{"formula": "antifluorite Na₂S", "case": "biaxial ε_∥ = -1.5%, (110) plane", "xc": "GLLB-SC", "calculated band gap [eV]": 5.7}
{"formula": "VCoSi", "sg": "F-43m", "xc": "GW (G0W0 from PBE)", "calculated band gap [eV]": 0.8}
{"formula": "LuBO₃", "sg": "C2/m", "xc": "HSE06", "calculated band gap [eV]": 6.0}
{"formula": "Ag₂InSn", "sg": "P4/mmm", "xc": "PBE", "calculated band gap [eV]": 0.0}
{"formula": "Mg₃Sb₂", "sg": "P3̄m1", "case": "biaxial ε_∥ = -1.5%, (0001) plane", "xc": "PBE", "calculated band gap [eV]": 0.3, "experimental value": "unstrained Mg3Sb2 (P-3m1): band gap 0.82 eV (0 K)"}
{"formula": "BaPb₂F₆", "sg": "P6̄", "xc": "HSEsol", "calculated band gap [eV]": 5.2}
{"formula": "PbHfSi₂O₈", "sg": "Pmma", "xc": "HSE06", "calculated band gap [eV]": 3.0}
{"formula": "CsYCdS₃", "sg": "R3m", "xc": "r2SCAN", "calculated band gap [eV]": 2.7}
{"formula": "Li₃BiBr₆", "sg": "P31m", "xc": "HSE06", "calculated band gap [eV]": 4.2}
{"formula": "Zr₂MoN", "sg": "P6₃/mmc", "xc": "r2SCAN", "calculated band gap [eV]": 0.0}
{"formula": "LiCa₂OsH₆", "sg": "Fm3̄m", "xc": "r2SCAN", "calculated band gap [eV]": 0.0}
{"formula": "K2PdP2", "sg": "Cmcm", "xc": "r2SCAN+rVV10", "calculated band gap [eV]": 1.1}